Calculations on Ga2Te3 [Imm2, No. 44] (temperature: 300 K) with r²SCAN+rVV10 yield a frequency below which heat is carried in 100 nm grains (50%) of 44 cm-1 and a frequency below which heat is carried in 100 nm grains (90%) of 78 cm-1.
With r²SCAN+U, we obtain for Ni3Mg2O8 [C2/m, No. 12] (temperature: 600 K) a frequency below which heat is carried in 100 nm grains (50%) of 126 cm-1 and a frequency below which heat is carried in 100 nm grains (90%) of 287 cm-1.
Calculations on UK2F6 [P-62m, No. 189] (temperature: 300 K) with r²SCAN+U yield a frequency below which heat is carried in 100 nm grains (50%) of 62 cm-1 and a frequency below which heat is carried in 100 nm grains (90%) of 210 cm-1.
With r²SCAN, we obtain for PbBaGeO4 [P212121, No. 19] (temperature: 300 K) a frequency below which heat is carried in 100 nm grains (50%) of 34 cm-1 and a frequency below which heat is carried in 100 nm grains (90%) of 155 cm-1.